Compound & Method & Remark & Electron barrier [eV] & Hole barrier [eV] \\
\hline
zinc oxide (0001) covered by niobium trialuminide & r2SCAN with HSE06 band edges & this method failed its lab check & -0.56 & 3.06 \\
P63/m Nb3Te4(10-10) on R-3m NaHoS2(10-14) & r2SCAN+rVV10 with HSE06 band edges & this method failed a lab check: a barrier's change between two metals on one substrate; 4f levels left out & 0.74 & 2.37 \\
1L molybdenum disulfide contacted by scandium(0001) & r2SCAN+rVV10 with HSE06 band edges & the sheet didn't stay whole; this method failed a lab check: a barrier's change between two contacts, against spectra & 0.671 & 1.41 \\
Fm-3m Fe3Al(110) on P-4m2 AlInP2(100) [zincblende (110)] & r2SCAN+rVV10 with HSE06 band edges & this method failed a lab check: a barrier's change between two metals on one substrate & 0.71 & 1.48 \\